Calculated properties

At the MACE-MPA-0 (machine-learned potential) level, SiGe<sub>3</sub>O<sub>8</sub> [No. 81] (+2.4% biaxial strain in the (001) plane, other dimensions held) shows an energy difference ΔE with respect to the unstrained lattice of 3.197 meV per atom and a mean in-plane stress σ<sub>∥</sub> (positive = tensile) of 1.265 GPa.
At the r2SCAN + spin-orbit coupling level, electrons in Cu<sub>2</sub>HgSiSeS<sub>3</sub> [No. 8] (remark: The undoped crystal's own electrons and holes change the coefficient by 10 μV/K or more up to 10¹⁹ per cm³ at 900 K, and the second set's often at heavier doping and lower temperature too. Those values hang on the gap, and on giving electrons and holes the same relaxation time. r2SCAN usually makes a gap too narrow. HSE06 gives these bands a gap of 1.39 eV) shows a Seebeck coefficient at 900 K and a carrier concentration of 1e+18 cm⁻³ of -259 μV K⁻¹, a Seebeck coefficient at 900 K and a carrier concentration of 1e+19 cm⁻³ of -260 μV K⁻¹ and a Seebeck coefficient at 900 K and a carrier concentration of 1e+20 cm⁻³ of -152 μV K⁻¹.
According to r2SCAN + spin-orbit coupling, BaAg<sub>2</sub>SiSe<sub>4</sub> [No. 121] (remark: The undoped crystal's own electrons and holes change the coefficient by 10 μV/K or more up to 10¹⁸ per cm³ at 900 K, and the second set's often at heavier doping and lower temperature too. Those values hang on the gap, and on giving electrons and holes the same relaxation time. r2SCAN usually makes a gap too narrow. HSE06 gives these bands a gap of 1.21 eV) has an electrical conductivity per relaxation time σ/τ of the undoped material at 600 K of 0.0025 ×10¹⁸ per Ω m s and an electrical conductivity per relaxation time σ/τ of the undoped material at 900 K of 0.044 ×10¹⁸ per Ω m s.
According to r2SCAN, Zr<sub>2</sub>VSi<sub>2</sub> [No. 127] has a calculated band-gap energy of 0.00 eV.
According to r2SCAN, a-W–Mo (76 at.% W and 24 at.% Mo) (remark: a learned potential made the glass; some cells are partly ordered; this method failed its lab check) has a thermal conductivity κ at 100 K of 2.45 W/(m·K), a thermal conductivity κ at 150 K of 3.49 W/(m·K), a thermal conductivity κ at 200 K of 4.49 W/(m·K), a thermal conductivity κ at 250 K of 5.49 W/(m·K), a thermal conductivity κ at 400 K of 8.54 W/(m·K) and a thermal conductivity κ at 500 K of 10.6 W/(m·K).
At the r2SCAN level, a random alloy of Lu0.5Gd0.5TaO4 [P2/c] shows an E<sub>form</sub> of -3.52 eV/atom.
At the r2SCAN level, Mg<sub>2</sub>RuIn [No. 71] shows a reflectivity for light of wavelength 450 nm of 45 %, a reflectivity for light of wavelength 550 nm of 39 %, a reflectivity for light of wavelength 633 nm of 41 % and a reflectivity for light of wavelength 650 nm of 42 %.
At the r2SCAN level, a (103) slab of HfVGe [No. 139] (top layer V, then Ge) shows a workfunction of 4.06 eV.
At the r2SCAN level, CaNiAgGe<sub>2</sub> [No. 119] shows a CIELAB lightness of 68, an a* (CIELAB colour) of 2, a CIELAB b* of -10 and a chroma (C*<sub>ab</sub>) of 11.
According to PET-OMAD-S (machine-learned potential), CuCdGaS<sub>3</sub> [No. 8] (-1.5% biaxial strain in the (001) plane) has a min. optical phonon freq. at Γ (imag. as negative) of 55.81 cm⁻¹.
According to r2SCAN, YMgSi [No. 189] has a reflectivity for light of wavelength 450 nm of 51 %, a reflectivity for light of wavelength 550 nm of 50 %, a reflectivity for light of wavelength 633 nm of 47 % and a reflectivity for light of wavelength 650 nm of 46 %.
At the r2SCAN+rVV10 level, P6<sub>3</sub>/mmc Ru(10-11) on a Pnma HfSi(210) substrate shows a work of separation of 5.07 J/m2, a shortest distance across the interface of 2.38 angstrom and a contact potential difference Φ(Ru) − Φ(HfSi) of 0.834 eV.
According to r2SCAN+rVV10, C32H26CuN8O10 [P-1] has an energy separation to the next valence band of the same spin of 0.62 eV and an absolute VBM↑–VBM↓ separation of 0.40 eV.
At the r2SCAN+rVV10 level, LiTlRuCl<sub>6</sub> [No. 149] shows an average Bader charge of Li of 0.91 e, an average Bader charge of Tl of 0.82 e, an average Bader charge of Ru of 1.42 e and an average Bader charge of Cl of -0.52 e.
According to r2SCAN+D3(BJ), a sheet of 16H polytype of CdI<sub>2</sub> [No. 186] (1 layer) has a cleaving energy of 0.19 J/m2.
According to r2SCAN, a (10-12) slab of TlPbSbO<sub>6</sub> [No. 149] has a specific surface energy of 0.98 J/m2.
According to r2SCAN+U, Fe15O16 [P1] has a shear modulus of elasticity of 54 GPa and a Young's modulus E of 144 GPa.
At the HSE06 level, a C dopant on an O site (CO) in glassy YO (atomic ratio Y:O = 40:60) (mean over sites) (remark: this method missed its lab check; a learned potential made the glass) shows a vertical charge transition level above the VBM, charge 0 to +1 of 2.06 eV, a vertical (Franck–Condon) 0 → +1 transition level below the CBM of 3.14 eV, a vertical charge transition level above the VBM, charge -1 to 0 of 1.94 eV, a vertical (Franck–Condon) -1 → 0 transition level below the CBM of 3.26 eV, a vertical charge transition level above the VBM, charge -1 to -2 of 4.52 eV and a vertical (Franck–Condon) -1 → -2 transition level below the CBM of 0.68 eV.
According to HSE06+BSE, BN [No. 42] has a binding energy of the lowest zero-momentum exciton of 0.736 eV, a lowest bright exciton energy of 5.067 eV and a RI at 589 nm (incl. excitons) of 2.186. Measurements on BN (cubic, F-43m) find a refractive index of 2.12. Measurements on BN (hexagonal, P63/mmc) find an exciton binding energy of 130 meV.
According to r2SCAN, Al<sub>6</sub>Si<sub>5</sub> [No. 167] has a density of 2.369 g cm⁻³, a nearest-neighbor distance averaged over all atoms of 2.466 angstrom, an a of 11.30 angstrom, a c-axis length of 11.50 angstrom and a mean first-shell distance at the Si site of 2.528 angstrom.
According to revPBE, double perovskite Ba<sub>2</sub>MgWO<sub>6</sub> [No. 225] (remark: without LO-TO splitting) has a highest Γ-point phonon frequency of 765 cm⁻¹. Experiment gives it a highest zone-centre phonon of 817 cm⁻¹ (ordered perovskite, nu1 mode of WO6 octahedron, Raman).
At the r2SCAN+rVV10 level, Cmcm AgCuS(010) on a F-43m CdS(110) substrate shows a work of separation of 0.37 J/m2, a shortest distance across the interface of 2.14 angstrom and an interface dipole potential step ΔV of 0.86 eV.
According to r2SCAN, YMn4B [P6/mmm] has a product of resistivity and electron mean free path along the least favourable axis of 43.7 ×10⁻¹⁶ Ω m² and a degree of spin polarization of the current of 53 %.
At the r2SCAN level, a dilute As solute in D019 WCo<sub>3</sub> [No. 194] (remark: it replaces Co) shows a dissolution enthalpy under solute-saturated conditions of 0.78 eV and a solute misfit volume of 4.2 Å³ per solute atom.
According to r2SCAN, CrMn<sub>3</sub>Ga<sub>2</sub>C<sub>2</sub> [No. 156] has an E<sub>form</sub> of -0.15 eV/atom.
According to rev-vdW-DF2, a neutral vacant W site (VW) in MoWS<sub>2</sub>Te<sub>2</sub> [No. 187] (24-atom cell) (remark: doubtful: the moment doesn't fit the electron count, so bands are partly filled on this k-mesh) has a net μ<sub>spin</sub> per cell of 0.824 Bohr magnetons and a highest spin magnetic moment among all atomic sites of 0.088 Bohr magnetons.
According to r2SCAN+rVV10, CaScTe<sub>2</sub> [No. 166] has a Ca 3d contribution to N(E<sub>F</sub>) in states per eV per Ca atom of 0.29, a Sc 3d contribution to N(E<sub>F</sub>) in states per eV per Sc atom of 1.67, a Te 5s contribution to N(E<sub>F</sub>) in states per eV per Te atom of 0.004 and a Te 5p contribution to N(E<sub>F</sub>) in states per eV per Te atom of 0.057.
At the r2SCAN+rVV10 level, BaYAlSe<sub>4</sub> [No. 11] shows an atomic volume of 27.6 A^3/atom.
At the r2SCAN level, the (101) surface of Fe3O4 [Imma] (ending in Fe over Fe and 4 O and, on the other side, ending in Fe over 4 O) shows a mean specific surface energy of 1.36 J/m2 and an azimuthally averaged mean surface stress (tensile > 0) of -2.3 N/m.
According to PBEsol, TeSe<sub>3</sub>O<sub>8</sub> [No. 6] has a reciprocal of the direction-averaged inverse hole effective mass of 1.816 m_e.
At the PET-OMat-S (machine-learned potential) level, Sc6In3P2N [C2/m] shows an aggregate shear-wave velocity V<sub>S</sub> of 3.032 km s⁻¹ and a θ<sub>D</sub>^el of 365.9 K.
At the r2SCAN level, Zn<sub>2</sub>InO<sub>2</sub>(PO<sub>4</sub>) [No. 15] shows an effective mass of electrons of 0.35 m_e.